Computed values

AlTiPt₂ [Pmmm] / DFT (r2SCAN) / net magnetization 0.0 Bohr magnetons per atom
SnAg₂La₃ [Cmmm] / DFT (r2SCAN) / net magnetization 0.1 Bohr magnetons per atom
Mg₇ScN₂ [P3̄m1] / DFT (r2SCAN) / net magnetization 0.0 Bohr magnetons per atom
Ag2As2O7 [Fd-3m] / DFT (r2SCAN) / net magnetization 0.0 Bohr magnetons per atom
WGe₂ [P6₂22] / DFT (r2SCAN) / net magnetization 0.0 Bohr magnetons per atom
SnCo₇Sr₁₆Te₈O₄₈ [P1̄] / r²SCAN+U (remark: the magnetic order is undecided) / net magnetization 0.0 Bohr magnetons per atom
InMg₂CuSe₄ [I4̄2m] / r²SCANh / net magnetization 0.0 Bohr magnetons per atom
AlY₆Te₂ [P6̄2m] / r²SCAN+rVV10 / net magnetization 0.3 Bohr magnetons per atom